Calculations on Ti2NiSi2 (space group P4/mbm) with MACE-MPA-0 (machine-learned potential) yield a cell volume of 138.5 Å³ and a number of formula units Z of 2.

With PET-OMAD-S (machine-learned potential), we obtain for Mg2ZnO3 (space group C2/m) a cell volume (Z = 4) of 227.8 Å³.

With DFT-r2SCAN, we obtain for Cu2NpRuO8 (space group Cmmm, No. 65) a cell volume of 263.8 Å³ and a number of atoms in the cell of 24.

With DFT (LDA), we obtain for TiPtCu4 (space group F-43m, No. 216) a cell volume of 291.5 Å³, a number of atoms in the cell of 24 and a volume per atom of 12.14 Å³.

With r²SCAN+rVV10, we obtain for Tl2Sn2S3 (space group C2/c, No. 15) a cell volume of 765.5 Å³ and a number of formula units Z of 4.

With DFT-r2SCAN, we obtain for La2WO5 (space group Cm, No. 8) a cell volume (48 atoms) of 758.4 Å³ and a volume per atom of 15.80 Å³.

Calculations on SiO2 (space group C2/m) with DFT-r2SCAN yield a cell volume (Z = 10) of 305.4 Å³ and a volume per atom of 10.18 Å³.

With HSEsol+SOC, we obtain for PtPdSi (space group P4/nmm, No. 129) a cell volume of 84.57 Å³ and a number of atoms in the cell of 6.

With DFT (LDA), we obtain for Ge3TeSe8 (space group R-3m, No. 166) a cell volume (hexagonal axes, Z = 3) of 829.2 Å³ and a volume per atom of 23.03 Å³.

Calculations on BaSrFeBiO6 (space group F-43m) with MACE-MPA-0 (machine-learned potential) (remark: not the ground state) yield a cell volume (40 atoms) of 572.9 Å³ and a volume per atom of 14.32 Å³.

With DFT-HSE06, we obtain for ZrPd2Ga (space group P63/mmc, No. 194) a cell volume (8 atoms) of 136.1 Å³.

With DFT-PBEsol, we obtain for Sr2NiBiO6 (space group I4/mmm, No. 139) a cell volume (Z = 2) of 254.0 Å³ and a volume per atom of 12.70 Å³.

With MACE-MPA-0 (machine-learned potential), we obtain for Fe7Co (space group Im-3m) a cell volume of 189.3 Å³ and a number of atoms in the cell of 16.

Calculations on C9H12N2O (space group P21, No. 4) with r²SCAN+rVV10 yield a cell volume of 396.5 Å³ and a number of formula units Z of 2.

With DFT-r2SCAN, we obtain for SrPd2Au4 (space group I4/mmm, No. 139) a cell volume (Z = 2) of 268.5 Å³ and a volume per atom of 19.18 Å³.

With DFT-r2SCAN, we obtain for Sc2FeIrGa4 (space group Amm2, No. 38) a cell volume (16 atoms) of 262.1 Å³.